Simulation summary

According to r²SCAN, trigonal CdZn(CO3)2 in P-3, trigonal has a unit-cell volume of 311.7 Å³, a number of formula units Z of 3 and a volume per atom of 10.39 Å³.
According to r²SCAN, monoclinic LaZnIn in C2/m, monoclinic has a unit-cell volume of 305.2 Å³ and a number of atoms in the cell of 12.
At the RPBE level, cubic cadmium difluoride shows a unit cell volume (Z = 4) of 170.9 Å³ and a volume per atom of 14.24 Å³.
At the vdW-DF-cx level, cubic Sn3Si5 in P-43m, cubic shows a unit cell volume of 202.9 Å³ and a number of atoms in the cell of 8.